Computed values

With r²SCAN, we obtain for Ruddlesden–Popper KLaTiO4 an upper limit of the phonon spectrum of 887 cm-1, a highest LO phonon frequency at Γ of 887 cm-1, a mean vibrational frequency of 308 cm-1, a Θ_D from the first moment of the phonon DOS of 591 K, a maximum phonon gap width Δω_max of 67 cm-1 and an energy of zero-point lattice vibrations of 57.3 meV per atom.

Calculations on Bi2GeS4 (space group Pnma) with r²SCAN yield a magnetization M of 0.00 μB/atom.

Calculations on ZnAl2O4 spinel (space group Fd-3m) with r²SCAN yield a hole polaron binding energy (Fröhlich model) of 327 meV and a Fröhlich polaron binding energy E_p (electron) of 135 meV.

With r²SCAN, we obtain for cubic Na2Mg2F7 (space group Fd-3m) an electric field gradient V_zz at Na of -1.43 ×10²¹ V/m², an EFG asymmetry parameter η at the Na site of 0.00, a Na quadrupolar coupling magnitude of 3.60 MHz, a highest-frequency Na NQR line of 1.80 MHz, an electric field gradient V_zz at Mg of 0.66 ×10²¹ V/m² and an EFG asymmetry parameter η at the Mg site of 0.00.

With PBEsol, we obtain for a Sr_W center in monoclinic WP2 (space group C2/m) (1 out of 12) a substitution energy E_sub of 3.30 eV.

With r2SCAN with HSE06 band edges, we obtain for Sr on Ag's site in AgPO3 (space group P21/c) (in the growth that favours it most) a defect formation energy at mid-gap of 1.78 eV.

Calculations on a H_i center in tetragonal SrMg3TiN4 (space group I41/a) (in the growth environment that most promotes this defect) with r2SCAN with HSE06 band edges yield a defect formation energy ΔH_D,q (q = +1, E_F = E_V) of -0.81 eV and a defect formation energy ΔH_D,q (q = -1, E_F = E_V) of 3.75 eV.

Calculations on Li3Fe2(PO4)3 (space group P21/c) with r2SCAN+U yield an E_above_hull of 0.0 meV per atom and a theoretical density of 3.06 g/cm³.

Calculations on TaMo8 (space group I4/mmm) (at 6 GPa) with TASK yield a theoretical band gap of 0.00 eV.

With derived from DFT (r2SCAN), we obtain for monoclinic GaPSe2S2 (space group P21/c) (start: r²SCAN) an E_g (r2SCAN starting point of G0W0) of 2.24 eV.

With r²SCAN, we obtain for orthorhombic BiInO3 (space group Pnma) a directionally averaged linear thermal expansion coefficient α_L at 100 K of 3.8 ppm/K, a directionally averaged linear thermal expansion coefficient α_L at 200 K of 6.5 ppm/K, a directionally averaged linear thermal expansion coefficient α_L at 300 K of 7.7 ppm/K, a directionally averaged linear thermal expansion coefficient α_L at 400 K of 8.3 ppm/K, a directionally averaged linear thermal expansion coefficient α_L at 500 K of 8.6 ppm/K and a directionally averaged linear thermal expansion coefficient α_L at 700 K of 8.9 ppm/K.

With r2SCAN with HSE06 band edges, we obtain for Se vacancy in CdZn3Se4 (space group P-43m) a (+2/0) thermodynamic transition level above the valence band edge of 1.21 eV and a (+2/0) thermodynamic transition level below the conduction band edge of 0.89 eV.

Calculations on rhombohedral CaLaAsS (space group R3m) with r2SCAN+rVV10 yield an electric field gradient V_zz at Ca of 0.25 ×10²¹ V/m², an EFG asymmetry parameter η at the Ca site of 0.00, a Ca quadrupolar coupling magnitude of 0.247 MHz, a highest-frequency Ca NQR line of 0.053 MHz, an electric field gradient V_zz at La of 2.10 ×10²¹ V/m² and an EFG asymmetry parameter η at the La site of 0.00.

Calculations on tetragonal MgRu4Sn6 (space group I-42m) with r²SCAN yield an absorptive part of the interband relative permittivity at 3 eV of 19 and an absorptive part of the interband relative permittivity at 5 eV of 12.

Calculations on rhombohedral Fe3Ni5 (space group R-3m) (under 2.5 GPa) with EAM (force field) yield an average volume per atom of 11.0 Å3/atom.

Calculations on C40 MoSi2 (+1.6% biaxial strain parallel to (10-10)) with M06-SX yield a theoretical band gap of 0.77 eV.